Simulation summary

formula & symmetry & theory & result \\
\hline
InAl$_4$BP$_6$ & Cm & GFN1-xTB (tight binding) & unit cell volume (24 atoms) 496.3 Å³; volume per atom 20.68 Å³ \\
Ti$_2$TaGe$_3$ & P2/m & HSE12+SOC & unit cell volume 95.07 Å³; number of atoms in the cell 6; volume per atom 15.84 Å³ \\
GeIrO$_4$ & I4$_1$md & r2SCAN & unit cell volume (Z = 4) 240.7 Å³; volume per atom 10.03 Å³ \\
SnPbSi6C4Ge4 & Amm2 & PBEsol & unit cell volume (32 atoms) 532.5 Å³ \\
Bi$_2$CuO$_4$ & I4/mmm & SevenNet-0 (machine-learned potential) & unit cell volume (14 atoms) 196.5 Å³ \\
NaBSiS$_4$ & I$\bar{4}$ & LDA & unit cell volume (14 atoms) 269.1 Å³ \\
In5ScN6 & Pmm2 & MACE-MPA-0 (machine-learned potential) & unit cell volume (Z = 1) 191.4 Å³ \\
SrCaMg$_2$ & C2/m & PBEsol & unit cell volume 261.9 Å³; number of atoms in the cell 8; volume per atom 32.73 Å³ \\